r2SCAN run on Ag2Sc3Zn3 [P-62m] finished: V_zz(Sc) = 2.43 ×10²¹ V/m², scandium electric field gradient (EFG) asymmetry parameter = 0.39, modulus of the scandium nuclear quadrupole coupling e²Qq/h = 12.9 MHz, highest Sc NQR frequency = 2.73 MHz, V_zz(Ag) = 4.69 ×10²¹ V/m², silver electric field gradient (EFG) asymmetry parameter = 0.00
r2SCAN run on Cu5Ge2Mn [P4/mmm] finished: V_zz(Mn) = -0.15 ×10²¹ V/m², manganese electric field gradient (EFG) asymmetry parameter = 0.00, modulus of the manganese nuclear quadrupole coupling e²Qq/h = 1.18 MHz, highest Mn NQR frequency = 0.355 MHz
r2SCAN run on CoGe2Mg2 [C2/m] finished: V_zz(Co) = -6.00 ×10²¹ V/m², cobalt electric field gradient (EFG) asymmetry parameter = 0.21, modulus of the cobalt nuclear quadrupole coupling e²Qq/h = 60.9 MHz, highest Co NQR frequency = 13.0 MHz
r2SCAN+U run on Cl6KRbU [P-31c] finished: V_zz(Rb) = 1.20 ×10²¹ V/m², rubidium electric field gradient (EFG) asymmetry parameter = 0.00, modulus of the rubidium nuclear quadrupole coupling e²Qq/h = 3.86 MHz, highest Rb NQR frequency = 1.93 MHz, V_zz(K) = 0.79 ×10²¹ V/m², potassium electric field gradient (EFG) asymmetry parameter = 0.00
r2SCAN run on BrCu6GaO8 [Fm-3m] finished: V_zz(O) = -8.49 ×10²¹ V/m², oxygen electric field gradient (EFG) asymmetry parameter = 0.28, modulus of the oxygen nuclear quadrupole coupling e²Qq/h = 5.26 MHz, highest O NQR frequency = 1.55 MHz
r2SCAN+U run on K4LiPu3O8 [C2/m] finished: V_zz(Li) = 0.09 ×10²¹ V/m², lithium electric field gradient (EFG) asymmetry parameter = 0.07, modulus of the lithium nuclear quadrupole coupling e²Qq/h = 0.090 MHz, highest Li NQR frequency = 0.045 MHz
r2SCAN run on Y2Mo4O15 [P21/c] finished: V_zz(Y) = 3.96 ×10²¹ V/m², yttrium electric field gradient (EFG) asymmetry parameter = 0.43
r2SCAN+rVV10 run on FrAgNpSe3 [Cmcm] finished: V_zz(Fr) = 15.8 ×10²¹ V/m², francium electric field gradient (EFG) asymmetry parameter = 0.19, V_zz(Ag) = -2.82 ×10²¹ V/m², silver electric field gradient (EFG) asymmetry parameter = 0.54
r2SCAN run on Bi2DyIO4 [P4/mmm] finished: V_zz(Bi) = -20.8 ×10²¹ V/m², bismuth electric field gradient (EFG) asymmetry parameter = 0.00, modulus of the bismuth nuclear quadrupole coupling e²Qq/h = 213 MHz, highest Bi NQR frequency = 35.4 MHz, V_zz(O) = 6.59 ×10²¹ V/m², oxygen electric field gradient (EFG) asymmetry parameter = 0.82
r2SCAN+rVV10 run on MnRbTe2 [I-4m2] finished: V_zz(Rb) = -1.09 ×10²¹ V/m², rubidium electric field gradient (EFG) asymmetry parameter = 0.00, modulus of the rubidium nuclear quadrupole coupling e²Qq/h = 3.50 MHz, highest Rb NQR frequency = 1.75 MHz, V_zz(Mn) = 0.87 ×10²¹ V/m², manganese electric field gradient (EFG) asymmetry parameter = 0.00
r2SCAN+rVV10 run on C26H28CdN4O8 [P-1] finished: V_zz(Cd) = -10.3 ×10²¹ V/m², cadmium electric field gradient (EFG) asymmetry parameter = 0.63
r2SCAN run on Fe3Ni [P4/mmm] finished: V_zz(Ni) = -0.01 ×10²¹ V/m²